{"compound": "NiFeCl5", "space_group": "C2/c", "method": "r2SCAN+U+rVV10", "theoretical VBM–CBM gap [eV]": 1.68}